{"formula": "Hg2IF3", "sg": "P3m1, No. 156", "xc": "r²SCAN+D4", "unit cell volume [Å³]": 118.3, "number of formula units Z": 1}
{"formula": "intermetallic RhCu2Al", "sg": "P4mm, No. 99", "xc": "optB88-vdW", "unit cell volume [Å³]": 51.80, "number of atoms in the cell": 4}
{"formula": "Ag2SiS3", "sg": "Cmc21", "xc": "BEEF-vdW", "unit cell volume (Z = 4) [Å³]": 536.9}
{"formula": "magnesium indium oxide (MgIn2O4)", "sg": "R3m, No. 160", "xc": "r2SCAN meta-GGA", "unit cell volume (hexagonal axes) [Å³]": 531.4, "number of atoms in the cell": 42}
{"formula": "Sr2GaNbO6 (strontium gallium niobium oxide)", "sg": "P4/mmm, No. 123", "xc": "PW91", "unit cell volume [Å³]": 129.9, "number of formula units Z": 1, "volume per atom [Å³]": 12.99}
{"formula": "zinc-blende iridium mononitride", "xc": "r2SCAN meta-GGA", "unit cell volume [Å³]": 97.68, "number of atoms in the cell": 8}
{"formula": "PtCu5", "sg": "R-3m", "xc": "DFT (PBE)", "unit cell volume (hexagonal axes, 18 atoms) [Å³]": 278.3, "volume per atom [Å³]": 15.46}
{"formula": "CuInSbO4", "sg": "Imma", "xc": "r2SCAN meta-GGA", "unit cell volume [Å³]": 379.6, "number of formula units Z": 4}
{"formula": "Sc2BiO2", "sg": "I4/mmm", "xc": "r2SCAN meta-GGA", "unit cell volume (Z = 2) [Å³]": 171.2}
{"formula": "C10H12Cl2AuN4O2", "sg": "P-1, No. 2", "xc": "rVV10", "unit cell volume [Å³]": 323.2, "number of formula units Z": 1}
{"formula": "YInN2 (yttrium indium nitride)", "sg": "P21/m, No. 11", "xc": "DFT (PBEsol)", "unit cell volume [Å³]": 215.8, "number of formula units Z": 4, "volume per atom [Å³]": 13.49}
{"formula": "PbMg4S3Se2", "sg": "C2/m, No. 12", "xc": "DFT (PBEsol)", "unit cell volume (20 atoms) [Å³]": 405.9}
{"formula": "Pd3S", "sg": "Cmcm", "xc": "PET-OMAD-S (machine-learned potential)", "unit cell volume (16 atoms) [Å³]": 242.2}
{"formula": "NaAg4Br5 (sodium silver bromide)", "sg": "C2/m, No. 12", "xc": "PET-OMat-S (machine-learned potential)", "unit cell volume [Å³]": 507.3, "number of atoms in the cell": 20}
{"formula": "intermetallic V4Mo3Mn", "sg": "P4/mmm, No. 123", "xc": "r2SCAN meta-GGA", "unit cell volume [Å³]": 109.8, "number of formula units Z": 1}
{"formula": "HgZn3Se2Te2", "sg": "P3m1, No. 156", "xc": "N12", "unit cell volume [Å³]": 216.2, "number of formula units Z": 1}
{"formula": "rock-salt hafnium carbide", "sg": "Fm-3m, No. 225", "xc": "optB88-vdW", "unit cell volume [Å³]": 100.6, "number of formula units Z": 4}
{"formula": "NbVMoSi2 (niobium vanadium molybdenum silicide)", "sg": "Cmmm, No. 65", "xc": "PET-MAD-S 1.6 (machine-learned potential)", "unit cell volume (Z = 4) [Å³]": 289.7}
{"formula": "La4CuGaO8 (lanthanum copper gallium oxide)", "sg": "C2/m, No. 12", "xc": "SevenNet-0 (machine-learned potential)", "unit cell volume [Å³]": 399.5, "number of atoms in the cell": 28}
{"formula": "Nb2Se (niobium selenide)", "sg": "C2/m, No. 12", "xc": "r2SCAN meta-GGA", "unit cell volume (36 atoms) [Å³]": 731.9}
{"formula": "intermetallic Y2Zn6In", "sg": "P-3m1, No. 164", "xc": "r2SCAN meta-GGA", "unit cell volume [Å³]": 167.6, "number of formula units Z": 1, "volume per atom [Å³]": 18.62}
{"formula": "intermetallic V2FePt5", "sg": "Cmmm, No. 65", "xc": "MACE-MPA-0 (machine-learned potential)", "unit cell volume (16 atoms) [Å³]": 233.1}
{"formula": "Ti2VB4", "sg": "Immm", "xc": "r2SCAN meta-GGA", "unit cell volume [Å³]": 130.1, "number of atoms in the cell": 14}
{"formula": "MoWIr2Rh6Ni6", "sg": "I-42m, No. 121", "xc": "HSE06 hybrid DFT", "remark": "doubtful: the cell isn't fully relaxed", "unit cell volume [Å³]": 418.3, "number of formula units Z": 2, "volume per atom [Å³]": 13.07}
{"formula": "intermetallic NbAl2", "sg": "I4/mmm, No. 139", "xc": "r2SCAN meta-GGA", "unit cell volume [Å³]": 97.65, "number of formula units Z": 2}
{"formula": "LaScAl2O6 (lanthanum scandium aluminum oxide)", "sg": "R32, No. 155", "xc": "MACE-MPA-0 (machine-learned potential)", "unit cell volume (hexagonal axes) [Å³]": 315.5, "number of formula units Z": 3}
{"formula": "MgZn3O4 (magnesium zinc oxide)", "sg": "R-3m, No. 166", "xc": "DFT (PBEsol)", "unit cell volume (hexagonal axes) [Å³]": 230.8, "number of atoms in the cell": 24}
{"formula": "ZrSi5Ge6", "sg": "C2, No. 5", "xc": "r2SCAN meta-GGA", "unit cell volume [Å³]": 544.6, "number of formula units Z": 2}
{"formula": "Ba2IrH5", "sg": "I4mm", "xc": "r2SCAN meta-GGA", "unit cell volume [Å³]": 261.5, "number of formula units Z": 2}
{"formula": "K2Zn2O3", "sg": "P21/c", "xc": "r²SCAN+rVV10", "unit cell volume (Z = 2) [Å³]": 204.3}
{"formula": "chalcopyrite GaAlAs2", "xc": "DFT (PBEsol)", "unit cell volume [Å³]": 364.3, "number of atoms in the cell": 16}
{"formula": "Zn4SeO3", "sg": "Amm2, No. 38", "xc": "DFT (PBE)", "unit cell volume [Å³]": 246.4, "number of atoms in the cell": 16}